With PBEsol+DMFT, we obtain for intermetallic Nb4W (space group I4/m, #87) a Sommerfeld parameter γ of 15.305 mJ/(mol K²). With PBEsol+DMFT, we obtain for intermetallic Pd3In (space group Pm-3m, #221) (+1.2% equibiaxial strain in (110)) a Sommerfeld parameter γ of 4.556 mJ/(mol K²). Calculations on the vanadium cobalt germanide VCoGe (space group P6_3/mmc, #194) with PBEsol+DMFT yield a Sommerfeld parameter γ of 11.697 mJ/(mol K²). With PBEsol+DMFT, we obtain for Mn2CrCGe (space group I4/mcm, #140) a Sommerfeld parameter γ of 41.430 mJ/(mol K²). With PBEsol+DMFT, we obtain for the intermetallic Co2NiCu3(11-20) surface (space group P3m1, #156) (3.7 Å slab) a Sommerfeld parameter γ of 187.74 mJ/(mol K²). Calculations on PtPdNi2Si2 (space group P4mm) with PBEsol+DMFT yield a Sommerfeld parameter γ of 2.076 mJ/(mol K²). Calculations on intermetallic CoNi2Zn (space group P4/mmm, #123) with PBEsol+DMFT yield a Sommerfeld parameter γ of 69.40 mJ/(mol K²). With PBEsol+DMFT, we obtain for intermetallic Ag3PdNi (space group P2/m, #10) a Sommerfeld parameter γ of 11.545 mJ/(mol K²). With PBEsol+DMFT, we obtain for intermetallic RuPd3Co2 (space group P3m1, #156) a Sommerfeld parameter γ of 86.88 mJ/(mol K²). With PBEsol+DMFT, we obtain for In2CuGa3O6 (space group C2/m) a Sommerfeld parameter γ of 9.13 mJ/(mol K²). Calculations on intermetallic NiAg2In3 (space group P3m1, #156) with PBEsol+DMFT yield a Sommerfeld parameter γ of 8.196 mJ/(mol K²). With PBEsol+DMFT, we obtain for intermetallic Cr4Ru (space group I4/m, #87) (-2% equibiaxial strain in (001)) a Sommerfeld parameter γ of 17.365 mJ/(mol K²). With PBEsol+DMFT, we obtain for intermetallic Ca2PdRh (space group Fm-3m, #225) (constrained to the Ca2PdAu lattice) a Sommerfeld parameter γ of 3.904 mJ/(mol K²). With PBEsol+DMFT, we obtain for VWB4 (space group Pmma) a Sommerfeld parameter γ of 7.530 mJ/(mol K²). Calculations on the yttrium molybdenum carbide Y2Mo2C3 (space group C2/m, #12) with PBEsol+DMFT yield a Sommerfeld parameter γ of 4.270 mJ/(mol K²). With PBEsol+DMFT, we obtain for TaNb2SiC4 (space group P3m1, #156) (P3m1 atomic arrangement with 20% mixed pairs) a Sommerfeld parameter γ of 10.216 mJ/(mol K²). With PBEsol+DMFT, we obtain for intermetallic PdNi (space group R-3m, #166) a Sommerfeld parameter γ of 37.82 mJ/(mol K²). With PBEsol+DMFT, we obtain for intermetallic Rh5Co (space group P4/mmm, #123) (-1% uniaxial strain parallel to [001]) a Sommerfeld parameter γ of 37.344 mJ/(mol K²). Calculations on Ti2Ru6C (space group Fm-3m) with PBEsol+DMFT yield a Sommerfeld parameter γ of 19.116 mJ/(mol K²). With PBEsol+DMFT, we obtain for the titanium aluminum carbide Ti2AlC (space group R3m, #160) a Sommerfeld parameter γ of 3.276 mJ/(mol K²). Measurements on Ti2AlC (MAX phase, P63/mmc) find a Sommerfeld coefficient of 4.6 mJ/(mol K²) (low-temperature heat capacity). With PBEsol+DMFT, we obtain for intermetallic Ti2PtPdGa2 (space group P-6m2, #187) (at 12 gigapascals) a Sommerfeld parameter γ of 9.738 mJ/(mol K²). With PBEsol+DMFT, we obtain for the zirconium vanadium carbide Zr2VC3 (space group P4/mmm, #123) a Sommerfeld parameter γ of 7.314 mJ/(mol K²). Calculations on the NbGeAs(100) surface (space group P4/nmm, #129) (8.9 Å slab) with PBEsol+DMFT yield a Sommerfeld parameter γ of 3.645 mJ/(mol K²). With PBEsol+DMFT, we obtain for the (110) surface of CoAg3Zn4 (space group P4/mmm) (4.0 Å film) a Sommerfeld parameter γ of 40.784 mJ/(mol K²). With PBEsol+DMFT, we obtain for BaSr3Ca2Tc2O12 (space group P-4, #81) a Sommerfeld parameter γ of 57.62 mJ/(mol K²). Calculations on NiSi2P3 (space group Imm2) (+3% uniaxial strain along [100]) with PBEsol+DMFT yield a Sommerfeld parameter γ of 5.028 mJ/(mol K²). Calculations on the hafnium niobium nitride Hf3NbN4 (space group Pmmm, #47) with PBEsol+DMFT yield a Sommerfeld parameter γ of 6.560 mJ/(mol K²). With PBEsol+DMFT, we obtain for intermetallic TaTi3 (space group I4/mmm, #139) a Sommerfeld parameter γ of 17.708 mJ/(mol K²). Calculations on NbBSe (space group R-3m, #166) (+0.75% uniaxial strain parallel to [1-100]) with PBEsol+DMFT yield a Sommerfeld parameter γ of 1.818 mJ/(mol K²). With PBEsol+DMFT, we obtain for the nickel aluminum selenide Ni6AlSe2 (space group I4mm, #107) a Sommerfeld parameter γ of 20.511 mJ/(mol K²). With PBEsol+DMFT, we obtain for FeCSi (space group C2/m) (remark: not the ground state) a Sommerfeld parameter γ of 7.758 mJ/(mol K²). Calculations on intermetallic TiIrRhPt (space group Pmmm, #47) with PBEsol+DMFT yield a Sommerfeld parameter γ of 4.700 mJ/(mol K²).